1. triclinic Sn₂CaO₅ [P-1, #2], T = 600 K: r²SCAN cutoff frequency for 50% of the phonon heat transport 62 1/cm, cutoff frequency for 90% of the phonon heat transport 310 1/cm
2. CaZnOS [Pnma], at 300 K: r²SCAN cutoff frequency for 50% of the phonon heat transport 52 1/cm, cutoff frequency for 90% of the phonon heat transport 154 1/cm
3. αII-VO₅P, T = 600 K: r2SCAN+rVV10 cutoff frequency for 50% of the phonon heat transport 126 1/cm, cutoff frequency for 90% of the phonon heat transport 384 1/cm
4. Y2Be2SiO7 [P-421m], at 300 K: r²SCAN cutoff frequency for 50% of the phonon heat transport 73 1/cm, cutoff frequency for 90% of the phonon heat transport 218 1/cm
5. triclinic SnBSe₃ [P1, #1], T = 600 K: r2SCAN+rVV10 cutoff frequency for 50% of the phonon heat transport 23 1/cm, cutoff frequency for 90% of the phonon heat transport 113 1/cm
6. monoclinic RhPtCa₂O₆ [C2/m, #12], T = 300 K: r²SCAN cutoff frequency for 50% of the phonon heat transport 101 1/cm, cutoff frequency for 90% of the phonon heat transport 248 1/cm
7. rhombohedral YbOCl [R-3m, #166], T = 300 K: r2SCAN+rVV10 cutoff frequency for 50% of the phonon heat transport 65 1/cm, cutoff frequency for 90% of the phonon heat transport 131 1/cm
8. hexagonal Gd₃WO₉B [P6₃, #173], T = 600 K: r²SCAN cutoff frequency for 50% of the phonon heat transport 46 1/cm, cutoff frequency for 90% of the phonon heat transport 193 1/cm
9. Ca3Ru2O7 [Cmc21], at 300 K: r²SCAN cutoff frequency for 50% of the phonon heat transport 71 1/cm, cutoff frequency for 90% of the phonon heat transport 195 1/cm
10. Zr5Si4 [P41212], at 600 K: r²SCAN cutoff frequency for 50% of the phonon heat transport 63 1/cm, cutoff frequency for 90% of the phonon heat transport 102 1/cm
11. monoclinic Pt₂CuCa₇O₁₂ [C2, #5], T = 300 K: r²SCAN cutoff frequency for 50% of the phonon heat transport 62 1/cm, cutoff frequency for 90% of the phonon heat transport 169 1/cm
12. tetragonal ZnNdSbO [P4/nmm, #129], T = 300 K: r²SCAN cutoff frequency for 50% of the phonon heat transport 52 1/cm, cutoff frequency for 90% of the phonon heat transport 349 1/cm
13. hexagonal KAs₄O₆I [P6/mmm, #191], T = 300 K: r2SCAN+rVV10 cutoff frequency for 50% of the phonon heat transport 106 1/cm, cutoff frequency for 90% of the phonon heat transport 226 1/cm
14. trigonal Ce₂CN₄ [P-3m1, #164], T = 300 K: r²SCAN cutoff frequency for 90% of the phonon heat transport 157 1/cm
15. orthorhombic PdSeO₃ [Pnma, #62], T = 300 K: r²SCAN cutoff frequency for 50% of the phonon heat transport 51 1/cm, cutoff frequency for 90% of the phonon heat transport 150 1/cm
16. VWSe2S2 [P-6m2], at 300 K: r2SCAN+rVV10 cutoff frequency for 50% of the phonon heat transport 89 1/cm, cutoff frequency for 90% of the phonon heat transport 135 1/cm
17. rhombohedral ScNb₃P₆O₂₄ [R3, #146], T = 300 K: r²SCAN cutoff frequency for 50% of the phonon heat transport 58 1/cm
18. triclinic TiMg₄N₄ [P-1, #2], T = 300 K: r²SCAN cutoff frequency for 50% of the phonon heat transport 104 1/cm, cutoff frequency for 90% of the phonon heat transport 242 1/cm
19. orthorhombic Ta₂RuO₇F [Cmmm, #65], T = 300 K: r²SCAN cutoff frequency for 50% of the phonon heat transport 92 1/cm, cutoff frequency for 90% of the phonon heat transport 236 1/cm
20. Mg2GaSbO6 [R3], at 600 K: r²SCAN cutoff frequency for 50% of the phonon heat transport 80 1/cm, cutoff frequency for 90% of the phonon heat transport 168 1/cm
21. triclinic Ca₂Mg(PO₄)₂·2H₂O [P-1, #2], T = 300 K: r²SCAN cutoff frequency for 50% of the phonon heat transport 87 1/cm, cutoff frequency for 90% of the phonon heat transport 213 1/cm
22. wurtzite-derived BeSiN₂, T = 600 K: r²SCAN cutoff frequency for 50% of the phonon heat transport 217 1/cm, cutoff frequency for 90% of the phonon heat transport 502 1/cm
23. NaHSeO4 [P21/c], at 300 K: r²SCAN cutoff frequency for 50% of the phonon heat transport 41 1/cm, cutoff frequency for 90% of the phonon heat transport 113 1/cm
24. monoclinic TiCu₂Se₃ [C2/m, #12], T = 300 K: r²SCAN cutoff frequency for 50% of the phonon heat transport 32 1/cm, cutoff frequency for 90% of the phonon heat transport 89 1/cm